DFT results

With r2SCAN, we obtain for TiV2O7 [Pa-3] a volume of 15.7 A^3/atom.

Calculations on Fm-3m Ag(100) on P-3m1 SrZn2P2(10-11), fit 2 with r2SCAN+rVV10 (remark: this method failed a lab check: work of separation) yield a work of separation (WoS) of 1.01 J m-2.

With r2SCAN, we obtain for an aluminum–phosphorus defect pair (Al_C–P_C) in diamond (C) a binding energy Eb for Al_C[+1] + P_C[+1] ⇌ (Al_C-P_C)[+2] (positive means attraction) of -0.94 eV, a binding energy Eb for Al_C[0] + P_C[+1] ⇌ (Al_C-P_C)[+1] (positive means attraction) of -0.87 eV and a binding energy Eb for Al_C[-1] + P_C[+1] ⇌ (Al_C-P_C)[0] (positive means attraction) of -0.65 eV.

Calculations on Hg3H2As2O8 [C2/c, monoclinic] with r2SCAN+rVV10 (remark: without LO-TO splitting) yield a highest optical phonon frequency at Γ of 2618 cm^-1.

With PET-OMAD-S (machine-learned potential), we obtain for Sr3CuAg2As3 [R32, rhombohedral] (biaxial ε∥ = -2%, (10-10) plane) (remark: without LO-TO splitting) a highest optical phonon frequency at Γ of 236 cm^-1.

With r2SCAN + SOC, we obtain for electrons in ThSiSe [I4/mmm] (remark: The undoped crystal's own electrons and holes change the coefficient by 10 μV/K or more up to 10²⁰ per cm³ at 300 K, up to 10²¹ at 600 K and up to 10²¹ at 900 K, and the second set's often at heavier doping and lower temperature too. Those values, of which some even have their sign reversed, hang on the overlap, and on giving electrons and holes the same relaxation time. r2SCAN can close a real gap. HSE06 gives these bands no gap) a thermopower S with 1e+20 carriers/cm³ at 600 K of 23 μV K⁻¹ and a thermopower S with 1e+21 carriers/cm³ at 600 K of -57 μV K⁻¹.

With r2SCAN, we obtain for C12H22N4O2 [Fdd2, orthorhombic] a non-SOC r2SCAN band gap of 3.04 eV.

With r2SCAN, we obtain for CaCuO2 [Cmmm, orthorhombic] an elastic constant C44 of 4.3 GPa, an elastic constant C55 of 39.2 GPa and an elastic constant C66 of 43.5 GPa.

With r2SCAN+U, we obtain for Li7Ni5O12 [C2, monoclinic] a largest sphere-integrated spin magnetisation of 1.66 μ_B.

With r2SCAN with HSE06 band edges, we obtain for Sn on In's site in Sc4In2O9 [P-3c1] (in the growth that favours it most) an energy of defect formation with the Fermi level at the gap centre of -0.51 eV.

Calculations on SrLa2YRu [P4/mmm] with PBEsol+DMFT yield a highest long-lived on-site d-electron moment in the paramagnetic (PM) phase of 0.052 μ_B, a maximum short-time (τ = 0) d-shell moment of 1.449 μ_B and a quasiparticle mass renormalization of 1.015.

Calculations on CaAgCoCl5 [C2/c, monoclinic] with r2SCAN+U+rVV10 yield a calculated bandgap of 3.26 eV.